DFT results

CoNiPd2 [Fm-3m] was studied in r2SCAN, where its magnetic moment per formula unit equals 3.58 μB.
Within r2SCAN, Fe4GaAl5 [Pmmm] is found to have a magnetic moment of 0.00 μB per formula unit.
CeNi2Sn2 [P4/nmm] was studied in r2SCAN, where its net moment equals 0.00 μB/formula unit.
NbMnGe [P-62m] was studied in r2SCAN, where its total spin moment equals 0.00 μB/formula unit.
okayamalite (Ca2SiB2O7) was studied in r2SCAN, where its magnetic moment per formula unit equals 0.00 μB.
ZrTiS4 [P2/m] was studied in r2SCAN, where its total spin moment equals 0.00 μB/formula unit.
Within r2SCAN, Ba2Sr2As2O [I4/mmm] is found to have a net moment per formula unit of 0.00 μB.
Within r2SCAN, Li2Si5O11 [C2] is found to have a net moment per formula unit of 0.00 μB.
Within r2SCAN, Ba5Ca2Ta3O15 [I4/m] is found to have a total magnetic moment of 1.0 μB/formula unit.
Within HSE06, FeIr2Ni [I-4m2] is found to have a net magnetic moment of 4.37 μB per formula unit.
Within optB86b-vdW, hafnium ditelluride (HfTe2) [P63mc] is found to have a magnetic moment of 0.00 μB/formula unit.
Within r2SCAN, SrMn2F6 [P-31m] is found to have a net moment of 10.00 μB/formula unit.
Within r2SCAN, Mn2PI [P-6m2] (remark: not the ground state) is found to have a net moment of 8.50 μB/formula unit.
double perovskite Cs2NaScBr6 was studied in r²SCAN+rVV10, where its total magnetic moment equals 0.00 μB per formula unit.
HfTeS [P3m1] was studied in rev-vdW-DF2, where its magnetic moment equals 0.00 μB per formula unit.
Within AM05, CuInSn2O6 [Pmm2] is found to have a net moment of 0.22 μB per formula unit.
Within PW91, HfCrSb2 [P-3m1] (remark: not the ground state) is found to have a total spin moment of 3.26 μB per formula unit.
Within r²SCAN+rVV10, ScPS4 [I-4] is found to have a total spin moment of 0.00 μB/formula unit.
Hf2NbTc3 [P4/mmm] was studied in r²SCAN+rVV10, where its total spin moment equals 0.00 μB/formula unit.
Within r²SCAN+rVV10, BeC2N3Te [C2/m] is found to have a magnetic moment of 0.00 μB per formula unit.
Within r2SCAN, LuAu7Sc6O14 [P63/m] is found to have a magnetic moment per formula unit of 0.00 μB.
Within PBEsol+SOC, RhPd3 [Pmmm] (remark: doubtful; another spin order may be lower) is found to have a net magnetic moment of 0.75 μB/formula unit.
chromium disulfide (CrS2) [I-42d] was studied in PBE, where its net magnetic moment equals 1.93 μB/formula unit.
Within r²SCAN+D4, C2H11P2O2N [Cm] is found to have a net moment of 0.00 μB per formula unit.
Within PBEsol, Ni7B3 [P63mc] is found to have a net moment per formula unit of 0.00 μB.
Within rMS-RPBEl, Fe3RhPt2 [P3m1] (remark: another spin order may be lower) is found to have a magnetic moment of 9.44 μB per formula unit.
Y3Mn4Sn4 [Immm] was studied in PBEsol (remark: another spin order may be lower), where its net moment equals 12.16 μB/formula unit.
GdLuTi4Ir4 [Cmmm] was studied in r2SCAN (remark: another spin order may be lower), where its net magnetic moment equals 8.10 μB per formula unit.
PrMgCu2 [P63/mmc] was studied in r2SCAN (remark: 4f moments left out), where its net magnetic moment equals 0.00 μB/formula unit.
Within HSEsol, GaAl3Sb4 [P-43m] is found to have a net moment per formula unit of 0.00 μB.
CaCrOSe [Pmn21] was studied in HISS, where its net magnetic moment equals 0.00 μB per formula unit.
Na2Ga2GeS6 [Fdd2] was studied in r2SCAN, where its total spin moment equals 0.00 μB per formula unit.